DFT results

Cr(BF4)2 [No. 15], (110)-oriented surface, F-terminated, with 3 F beneath, from the bulk band edges / HSE06 / surface ionisation energy 8.6 eV